Computed values

crystal	space group	method	net magnetic moment μ [μ_B/atom]
cobalt nitride Co₃N	#182	r²SCAN	0.00